PET-OMat-S (machine-learned potential) predicts that orthorhombic ReMoAu10 (Imm2) has a cell volume (24 atoms) of 418.2 Å³ and a volume per atom of 17.42 Å³.

r2SCAN gives monoclinic Ba4CuInBi4 (P21/c) a cell volume of 1549 Å³ and a number of atoms in the cell of 40.

r2SCAN predicts that tetragonal MgIn2Sn2 (P4/mbm) has a cell volume (Z = 2) of 270.6 Å³.

PBE gives MnRh2Ti (Fm-3m) a cell volume (16 atoms) of 232.0 Å³.

PBEsol gives orthorhombic SiGe (I212121) a cell volume of 343.1 Å³ and a number of atoms in the cell of 16.

PBE predicts that hexagonal CaLaSn (P63/mmc) has a cell volume of 188.6 Å³ and a number of atoms in the cell of 6.

MACE-MPA-0 (machine-learned potential) predicts that monoclinic CoRuNi2Si4 (Pm) has a cell volume of 100.2 Å³ and a number of atoms in the cell of 8.

PET-MAD-S 1.6 (machine-learned potential) gives trigonal Ti6O (P-31m) a cell volume of 107.6 Å³ and a number of formula units Z of 1.